{"formula": "Pb4GeSn3", "sg": "P2", "xc": "LDA", "unit cell volume (8 atoms) [Å³]": 286.2}
{"formula": "ordered Zn0.5Cd0.5AlI4", "sg": "#1", "xc": "r2SCAN+D3(BJ)-ATM", "unit cell volume (12 atoms) [Å³]": 473.5}
{"formula": "C1 N4 Zr2", "sg": "#164", "xc": "r2SCAN", "unit cell volume [Å³]": 88.06, "number of atoms in the cell": 7}
{"formula": "Cd3 Ge1 Te4", "sg": "#221", "xc": "LDA", "unit cell volume [Å³]": 208.1, "number of atoms in the cell": 8}